compound; space group; functional; remark; result; experiment
As2Se5; Fdd2; r2SCAN+rVV10; -; "density ρ 4.22 g cm⁻³; E_hull (compound itself excluded from the hull) 56 meV atom⁻¹; atomisation energy per atom 2.85 eV atom⁻¹"; As2Se5 (amorphous, glass): density = 4.53 g/cm³
Ge37Sb14Te49 glass (at.%); -; r2SCAN+rVV10; a learned potential made the glass; "density ρ 5.608 g cm⁻³; Young's modulus E 26.555 GPa; mean coordination number (MCN) 2.937; bond length averaged over all bonds 2.739 angstrom; formation energy E_f 0.058 eV atom⁻¹"; -
Rh3Hf2Sc; P4/mmm; r2SCAN; -; density ρ 11.5 g cm⁻³; -
Pt7Sn3; C2/m; r2SCAN; -; "density ρ 16.88 g cm⁻³; E_hull (compound itself excluded from the hull) 78 meV atom⁻¹; atomisation energy per atom 5.31 eV atom⁻¹; electronic density of states at the Fermi level N(EF) 0.24 per eV per atom"; -
amorphous La70Al15Zr10Hf5 oxide; -; r2SCAN+rVV10; a learned potential made the glass; density ρ 6.02 g cm⁻³; -
SnGe2C; Pmm2; r2SCAN; -; "density ρ 5.984 g cm⁻³; mean nearest-neighbor separation 2.181 angstrom"; -
Sc4GeTe3; Cmmm; r2SCAN+rVV10; -; "density ρ 5.45 g cm⁻³; E_hull (compound itself excluded from the hull) 13 meV atom⁻¹; atomisation energy per atom 4.84 eV atom⁻¹; electronic density of states at the Fermi level N(EF) 0.48 per eV per atom"; -
AgSrBa3; Cm; r2SCAN; -; density ρ 3.95 g cm⁻³; -
(Ta2O5)0.557(Y2O3)0.33(TiO2)0.113 glass; -; r2SCAN+rVV10; a learned potential made the glass; density ρ 7.04 g cm⁻³; -
Al2Fe3Ge4; Cmcm; r2SCAN; -; "density ρ 6.79 g cm⁻³; atomisation energy per atom 4.05 eV atom⁻¹"; -
NaB3S5; P1; r2SCAN+rVV10; -; "density ρ 2.14 g cm⁻³; E_hull (compound itself excluded from the hull) 20 meV atom⁻¹; atomisation energy per atom 4.61 eV atom⁻¹"; -
Al26TmB54; P6/mmm; r2SCAN; -; "density ρ 3.47 g cm⁻³; E_hull (compound itself excluded from the hull) 39 meV atom⁻¹; electronic density of states at the Fermi level N(EF) 0.12 per eV per atom"; -